FeSn3 [#142]
functional: r2SCAN meta-GGA
total DOS at the Fermi energy calculated with SOC: 0.41 per eV per atom

Hf6CuAs2 [P-62m]
functional: r2SCAN meta-GGA
total DOS at the Fermi energy calculated with SOC: 0.67 per eV per atom

FeAu3 [#123]
functional: r2SCAN meta-GGA
total DOS at the Fermi energy calculated with SOC: 0.48 per eV per atom

Co4Ni4Pt5 [I4/m]
functional: r2SCAN meta-GGA
total DOS at the Fermi energy calculated with SOC: 0.68 per eV per atom
cohesive energy Ec including the spin-orbit interaction: 4.88 eV/atom

Ni21Pt2B6 [#225]
functional: r2SCAN meta-GGA
total DOS at the Fermi energy calculated with SOC: 0.88 per eV per atom
cohesive energy Ec including the spin-orbit interaction: 5.14 eV/atom

BaIr4Ge6 [I-42m]
functional: r2SCAN meta-GGA
total DOS at the Fermi energy calculated with SOC: 0.20 per eV per atom

PrIr2B2 [#70]
functional: r2SCAN meta-GGA
total DOS at the Fermi energy calculated with SOC: 0.40 per eV per atom

Rh4BiSb12 [Im-3]
functional: r2SCAN meta-GGA
total DOS at the Fermi energy calculated with SOC: 0.24 per eV per atom

CaMgAgSn2 [#119]
functional: r2SCAN meta-GGA
total DOS at the Fermi energy calculated with SOC: 0.21 per eV per atom